r²SCAN run on Ti5Pd6Cu (Immm) finished: resistivity times mean free path along worst axis = 23.4 ×10⁻¹⁶ Ω m²
r²SCAN run on La2RhPd3Sb4 (P-4m2) finished: resistivity times mean free path along worst axis = 36.9 ×10⁻¹⁶ Ω m²
r²SCAN run on Ca2MgPd (P4/mmm) finished: resistivity times mean free path along worst axis = 13.7 ×10⁻¹⁶ Ω m²
r²SCAN run on La3Pd4Ga4 (Immm) finished: resistivity times mean free path along worst axis = 35.9 ×10⁻¹⁶ Ω m²
r2SCAN+rVV10 run on KV3Sb5 (P6/mmm) finished: resistivity times mean free path along worst axis = 282 ×10⁻¹⁶ Ω m², spin polarisation of current = 7 %
r²SCAN run on Ti2TaP2 (P4/mbm) finished: resistivity times mean free path along worst axis = 16.6 ×10⁻¹⁶ Ω m²
r²SCAN run on CrNiPt6 (P4/mmm) finished: resistivity times mean free path along worst axis = 6.15 ×10⁻¹⁶ Ω m²
r²SCAN run on CaAu4Zn6 (P-6m2) finished: resistivity times mean free path along worst axis = 17.3 ×10⁻¹⁶ Ω m²
r²SCAN run on YTi2Co9 (R-3m) finished: resistivity times mean free path along worst axis = 17.0 ×10⁻¹⁶ Ω m², spin polarisation of current = 64 %
r²SCAN run on SrIrZnSn2 (P4/nmm) finished: resistivity times mean free path along worst axis = 21.9 ×10⁻¹⁶ Ω m²
r²SCAN run on Ti6GaSb (Amm2) finished: resistivity times mean free path along worst axis = 32.3 ×10⁻¹⁶ Ω m²
r²SCAN run on Y4Al2O (I4/mmm) finished: resistivity times mean free path along worst axis = 63.3 ×10⁻¹⁶ Ω m²
r2SCAN+rVV10 run on Y4AuPTe2 (P2/m) finished: resistivity times mean free path along worst axis = 30.7 ×10⁻¹⁶ Ω m²
r²SCAN run on La3Ni8Rh (R-3m) finished: resistivity times mean free path along worst axis = 28.7 ×10⁻¹⁶ Ω m², spin polarisation of current = -3 %
r2SCAN+rVV10 run on Sc5Sb4Te (Immm) finished: resistivity times mean free path along worst axis = 38.2 ×10⁻¹⁶ Ω m²
r²SCAN run on DyIr2Si2 (I4/mmm) finished: resistivity times mean free path along worst axis = 20.5 ×10⁻¹⁶ Ω m²